Calculated properties

crystal & symmetry & functional & result \\
\hline
MnPoO3 & Pbca & r2SCAN+U & net moment 0.0 μB/atom \\
rhombohedral Ge1 Mg2 Ni3 & R-3m, rhombohedral & r²SCAN & states at the Fermi level 0.38 per eV per atom \\
Fe(IO3)3 & P63 & r²SCAN & rms displacement along one axis at 0 K (Fe) 0.043 Å; rms displacement along one axis at 0 K (I) 0.038 Å; rms displacement along one axis at 0 K (O) 0.065 Å \\
Y3C2 & R-3m & rVV10 & lowest optical phonon at the zone centre (negative if imaginary) 50.35 cm⁻¹ \\